Computed values

Calculations on CsTeF5 (space group P1, triclinic) with HSE06 yield a calculated electronic band gap of 6.79 eV.
With r2SCAN, we obtain for sodium zinc nitride (NaZnN) (space group Pmn21, orthorhombic) a mass per unit volume of 4.03 g/cm3, a cohesive energy of 2.58 eV atom⁻¹ and a Fermi-level density of states of 0.015 per eV per atom.